* amorphous Co75P13Fe12: r²SCAN (remark: a learned potential made the glass; some cells are partly ordered) S_vib(300 K) 3.45 k_B per atom, vibrational zero-point energy 38.7 meV atom⁻¹
* Ca2MgZn3Sn4 (space group P-4m2): r²SCAN energy above hull (E_hull) 54 meV atom⁻¹, cohesive energy (E_coh) 2.68 eV per atom, density of states at the Fermi level 0.21 per eV per atom, unrenormalised electronic heat capacity coefficient 4.8 mJ/(mol K²), density 5.35 g cm⁻³, ΔEf with SOC -0.348 eV per atom
* Y2RuIr3Si4 (space group P-4m2): r²SCAN energy above hull (E_hull) 47 meV atom⁻¹, cohesive energy (E_coh) 6.55 eV per atom, density of states at the Fermi level 0.43 per eV per atom, unrenormalised electronic heat capacity coefficient 10.1 mJ/(mol K²), density 9.69 g cm⁻³, ΔEf with SOC -1.090 eV per atom
* Ta2TiN3 (space group Cm): PBEsol+DMFT electronic specific-heat coefficient γ 11.214 mJ/(mol K²)
* LiRuO3(11-20) surface (space group R-3c), 5.1 Å thick film: PBEsol+DMFT electronic specific-heat coefficient γ 11.870 mJ/(mol K²)
* La3Ge7 (space group Cmmm): r²SCAN energy above hull (E_hull) 141 meV atom⁻¹, cohesive energy (E_coh) 4.44 eV per atom, density of states at the Fermi level 0.46 per eV per atom, unrenormalised electronic heat capacity coefficient 10.8 mJ/(mol K²), density 6.50 g cm⁻³
* TiCu5Ga2 (space group P4/mmm): r²SCAN energy above hull (E_hull) 54 meV atom⁻¹, cohesive energy (E_coh) 3.88 eV per atom, density of states at the Fermi level 0.38 per eV per atom, unrenormalised electronic heat capacity coefficient 7.28 mJ/(mol K²), density 8.19 g cm⁻³
* NaHoPd6O8 (space group Pm-3): r²SCAN energy above hull (E_hull) 0.0 meV atom⁻¹, density of states at the Fermi level 0.14 per eV per atom, unrenormalised electronic heat capacity coefficient 5.4 mJ/(mol K²), density 8.35 g cm⁻³
* potassium bismuth double tungstate (KBiW2O8) (space group C2/c): r²SCAN heat capacity Cv at 50 K 58 J/(mol K), heat capacity Cv at 100 K 119 J/(mol K), heat capacity Cv at 200 K 191 J/(mol K), heat capacity Cv at 298 K 230 J/(mol K), heat capacity Cv at 600 K 276 J/(mol K), heat capacity Cv at 1000 K 290 J/(mol K)
* V2AlO6 (space group C2/m), in the unit cell of V2InO6: PBEsol+DMFT electronic specific-heat coefficient γ 36.900 mJ/(mol K²)
* Sc2Ru2Ga (space group P4/mbm): r²SCAN energy above hull (E_hull) 75 meV atom⁻¹, cohesive energy (E_coh) 5.25 eV per atom, density of states at the Fermi level 0.37 per eV per atom, unrenormalised electronic heat capacity coefficient 4.30 mJ/(mol K²), density 6.99 g cm⁻³
* Ni2AsSe2 (space group P63/mmc): r2SCAN+rVV10 energy above hull (E_hull) 11 meV atom⁻¹, cohesive energy (E_coh) 4.00 eV per atom, density of states at the Fermi level 0.43 per eV per atom, unrenormalised electronic heat capacity coefficient 5.10 mJ/(mol K²), density 6.98 g cm⁻³
* V6FeCo (space group Pm-3): r²SCAN energy above hull (E_hull) 4 meV atom⁻¹, cohesive energy (E_coh) 4.80 eV per atom, density of states at the Fermi level 0.66 per eV per atom, unrenormalised electronic heat capacity coefficient 12.48 mJ/(mol K²), density 7.05 g cm⁻³
* Co2B (space group I4/mcm), +0.5% uniaxial strain along [110]: PBEsol+DMFT electronic specific-heat coefficient γ 32.25 mJ/(mol K²); vs measured: unstrained Co2B (I4/mcm): Sommerfeld coefficient 13.401 mJ/(mol K²)
* K2Pa2USe6 (space group C2/m): r2SCAN+rVV10 energy above hull (E_hull) 51 meV atom⁻¹, cohesive energy (E_coh) 5.03 eV per atom, density of states at the Fermi level 0.23 per eV per atom, unrenormalised electronic heat capacity coefficient 5.9 mJ/(mol K²), density 5.86 g cm⁻³, ΔEf with SOC -1.579 eV per atom
* Sr3Al3N5 (space group P-1): r²SCAN vibrational entropy S_vib at T = 50 K 15 J/(mol K), vibrational entropy S_vib at T = 100 K 55 J/(mol K), vibrational entropy S_vib at T = 200 K 138 J/(mol K), vibrational entropy S_vib at T = 298 K 210 J/(mol K), vibrational entropy S_vib at T = 600 K 372 J/(mol K), vibrational entropy S_vib at T = 1000 K 505 J/(mol K)
* LuNiO3 (space group Pnma), +4.5% shear strain between [010] and [100]: PBEsol+DMFT electronic specific-heat coefficient γ 13.635 mJ/(mol K²)
* Sr3Au9Sn2 (space group Immm): r²SCAN energy above hull (E_hull) 30 meV atom⁻¹, cohesive energy (E_coh) 3.61 eV per atom, density of states at the Fermi level 0.29 per eV per atom, unrenormalised electronic heat capacity coefficient 9.7 mJ/(mol K²), density 11.68 g cm⁻³, ΔEf with SOC -0.555 eV per atom
* VCr3Ru4 (space group Im-3m): PBEsol+DMFT electronic specific-heat coefficient γ 92.00 mJ/(mol K²)
* TiTa3Fe4 (space group P4/mmm): r²SCAN energy above hull (E_hull) 42 meV atom⁻¹, cohesive energy (E_coh) 5.99 eV per atom, density of states at the Fermi level 0.56 per eV per atom, unrenormalised electronic heat capacity coefficient 10.48 mJ/(mol K²), density 12 g cm⁻³, ΔEf with SOC -0.099 eV per atom
* Ti2AgAl3 (space group P6_3/mmc): PBEsol+DMFT electronic specific-heat coefficient γ 20.724 mJ/(mol K²)
* V3Te (space group Pm-3n): r²SCAN heat capacity Cv at 50 K 13.6 J/(mol K), heat capacity Cv at 100 K 47.2 J/(mol K), heat capacity Cv at 200 K 80.4 J/(mol K), heat capacity Cv at 298 K 90.4 J/(mol K), heat capacity Cv at 600 K 97.2 J/(mol K), heat capacity Cv at 1000 K 98.8 J/(mol K)
* Sc2Ni2Ga (space group Cmmm): r²SCAN energy above hull (E_hull) 51 meV atom⁻¹, cohesive energy (E_coh) 4.60 eV per atom, density of states at the Fermi level 0.56 per eV per atom, unrenormalised electronic heat capacity coefficient 6.55 mJ/(mol K²), density 5.74 g cm⁻³
* Na3CuO2 (space group Ibam): r2SCAN, harmonic, at constant volume constant-volume heat capacity at 298 K (r2SCAN, harmonic approximation) 129.6 J/(mol K)
* Y2Ru2Zn (space group Immm): PBEsol+DMFT electronic specific-heat coefficient γ 13.190 mJ/(mol K²)
* Sr2ScAlO5 (space group Cmc2_1): r²SCAN vibrational entropy S_vib at T = 50 K 9.9 J/(mol K), vibrational entropy S_vib at T = 100 K 41.4 J/(mol K), vibrational entropy S_vib at T = 200 K 114.3 J/(mol K), vibrational entropy S_vib at T = 298 K 177.3 J/(mol K), vibrational entropy S_vib at T = 600 K 313.2 J/(mol K), vibrational entropy S_vib at T = 1000 K 423.0 J/(mol K)
* TlFeSe2 (space group C2/m): r2SCAN+rVV10 heat capacity Cv at 50 K 50.8 J/(mol K), heat capacity Cv at 100 K 73.6 J/(mol K), heat capacity Cv at 200 K 90.4 J/(mol K), heat capacity Cv at 298 K 95.2 J/(mol K), heat capacity Cv at 600 K 98.4 J/(mol K), heat capacity Cv at 1000 K 99.2 J/(mol K)
* Ca4Cu3Zn (space group Pmm2): r²SCAN energy above hull (E_hull) 4 meV atom⁻¹, cohesive energy (E_coh) 2.83 eV per atom, density of states at the Fermi level 0.61 per eV per atom, unrenormalised electronic heat capacity coefficient 11.60 mJ/(mol K²), density 3.56 g cm⁻³
* Nb4N5 (space group I4/m): r2SCAN, harmonic harmonic vibrational entropy at 298 K from r2SCAN 163.8 J/(mol K), highest optical phonon frequency at the Gamma point calculated with r2SCAN without LO/TO splitting 650 cm^-1, frequency of the most unstable phonon mode from r2SCAN (negative, or 0 if all modes are stable) 0 cm^-1, lowest Γ-point optical phonon frequency (r2SCAN, negative if imaginary) 126 cm^-1, first moment of the normalized r2SCAN phonon density of states 374 cm^-1, ZPVE (r²SCAN) 69.5 meV atom⁻¹
* CrV2MoN4 (space group P-3m1), +1% biaxial strain in the (0001) plane: PBEsol+DMFT electronic specific-heat coefficient γ 11.056 mJ/(mol K²)
* TaMo (space group Fd-3m): PBEsol+DMFT electronic specific-heat coefficient γ 3.660 mJ/(mol K²)
* CoGaSe3 (space group Cmc2_1): PET-MAD, harmonic, at constant volume, on a structure that the potential relaxed and DFT didn't harmonic heat capacity at 298 K by a learned potential 116.0 J/(mol K)